Calculated properties

Calculations on Sr3Au2Ga4 [C2/m] with r²SCAN yield a bulk modulus of 39 GPa.
With r²SCAN, we obtain for Sr2(SO3)(SO4) [Cm, #8] (temperature: 300 K) a cubic-to-harmonic force ratio in percent at classical thermal displacements of 14.